DFT results

When CaTeO4 (Pbcn, orthorhombic) is calculated with r²SCANh (remark: without LO-TO splitting), the highest zone-center phonon frequency is 817 cm⁻¹.
When CaPdSi2 (Cmcm, orthorhombic) is calculated with r2SCAN meta-GGA, the shear modulus is 41.3 GPa, the Young's modulus is 108 GPa, the Poisson ratio is 0.31, the density is 4.54 g/cm³, the hydrostatic bulk modulus is 93.3 GPa and the universal anisotropy index is 0.42.
When the junction between In0.625Ga0.375As0.1875P0.8125 and In0.25Al0.75As0.875P0.125, pseudomorphic on InP(001) is calculated with HSE06 + SOC, the electron barrier from the first layer into the second is 0.425 eV, the hole barrier from the first layer into the second is 0.0900 eV, the calculated first layer's gap is 1.19 eV and the calculated second layer's gap is 1.71 eV.
We ran r²SCAN+rVV10 on C9H9BrCuN5 (P-1) and found that its elastic constant (C24) is -18.8 GPa, its elastic constant (C25) is 6.3 GPa, its elastic constant (C26) is -3.6 GPa, its elastic constant (C34) is -35.6 GPa, its elastic constant (C35) is 9.7 GPa and its elastic constant (C36) is -6.7 GPa.
When non-crystalline 54.8Ga2O3·19.1Al2O3·26.1ZnO is calculated with r2SCAN meta-GGA (remark: a learned potential made the glass), the static dielectric constant is 10.820.
We ran r2SCAN meta-GGA on ordered Mg0.2Cd0.4Hg0.4Te (Cm, monoclinic) and found that its calculated band gap is 0.74 eV.
We ran r²SCAN+U on LaV3O6 (P63, hexagonal) and found that its density is 5.48 g/cm³ and its energy above competing phases is 80 meV/atom.
We ran r2SCAN meta-GGA on K3LiSi4 (Pnma, orthorhombic) and found that its strongest infrared line is 464 cm-1, its strongest infrared line's intensity is 390 km/mol, its total infrared intensity is 1438 km/mol and its highest polar longitudinal frequency is 498 cm-1.
When a F-for-Te substitution (FTe) in Ba2Ge2Te5 (Pna21, orthorhombic) (Wyckoff site 4a, x = 0.08, y = 0.7, z = 0.55) is calculated with r²SCAN+rVV10 with HSE06 band edges, the zero phonon line (electron capture at charge 0) is 1.03 eV and the relaxation energy (electron capture at charge 0) is 0.88 eV.
We ran r²SCAN+rVV10 on ordered Ba0.5Sr0.5As2 (Pm, monoclinic) and found that its rms displacement along one axis at 298 K (Ba) is 0.102 Å, its rms displacement along one axis at 298 K (Sr) is 0.103 Å and its rms displacement along one axis at 298 K (As) is 0.109 Å.
We ran r2SCAN meta-GGA on La3Sn (I4/mmm, tetragonal) and found that its field gradient Vzz (Sn) is 7.03 ×10²¹ V/m² and its field gradient's asymmetry (Sn) is 0.00.
When non-crystalline 57.9In2O3·15Al2O3·14Ga2O3·13.1SnO2 is calculated with r²SCAN+rVV10 (remark: a learned potential made the glass), the density is 6.15 g/cm³.
When Rb5Br4F (I4, tetragonal) is calculated with HSE06 hybrid DFT, the calculated least direct gap is 5.48 eV, the calculated band gap with spin-orbit coupling is 5.32 eV and the calculated least direct gap with spin-orbit coupling is 5.32 eV.
We ran r²SCAN+rVV10 on Pt2HfS6 (P-31m, trigonal) and found that its volume is 21.0 Å³ per atom.
When Cs2PbO3 (Cmcm) is calculated with HSE06+D3, the volume is 21.6 Å³ per atom.
When La4Ga2N (I4/mmm, tetragonal) is calculated with r2SCAN meta-GGA, the interband ε2 (3 eV) is 9.6 and the interband ε2 (5 eV) is 6.4.
When conduction electrons in rock-salt TiC is calculated with HSE06 + SOC, the Seebeck coefficient at 600 K (doping 1e+18 per cm³) is -6 μV/K, the Seebeck coefficient at 600 K (doping 1e+19 per cm³) is -6 μV/K, the Seebeck coefficient at 600 K (doping 1e+20 per cm³) is -6 μV/K and the Seebeck coefficient at 600 K (doping 1e+21 per cm³) is -6 μV/K.
When NaTiAl2B4 (P63/mmc) is calculated with r2SCAN meta-GGA, the calculated band gap is 0.00 eV.
We ran r²SCAN+rVV10 on Ag2BeGeTe4 (I-4) (temperature: 300) and found that its lattice thermal conductivity along c at 300 K by the Boltzmann equation in r2SCAN is 1.39 W/(m K).
We ran revPBE on Li2B4O7 (I41cd, tetragonal) and found that its static dielectric constant is 5.7. In experiments on it, the static permittivity is 8.2 (single crystal, SAW substrate).
We ran r2SCAN meta-GGA on Li2TbSbS4 (P2/m, monoclinic) and found that its mean electron effective mass is 0.45 electron masses.
We ran r²SCAN+rVV10 on TaOI2 (C2/m, monoclinic) (T = 600 K) and found that its lattice thermal conductivity (a) is 0.89 W/(m K), its lattice thermal conductivity (b) is 11 W/(m K) and its lattice thermal conductivity (c) is 6.0 W/(m K).
When ZnAl2Te4 (P-42m, tetragonal) is calculated with HSE06 hybrid DFT, the calculated band gap is 2.27 eV.
When a Cu-for-Au substitution (CuAu) (next to 11 Au and 1 Ir) in IrAu8 (I4/mmm, tetragonal) (4.17% Cu doping) is calculated with r2SCAN meta-GGA, the density of states within about 0.4 eV of the Fermi level is 0.522 states/eV per atom.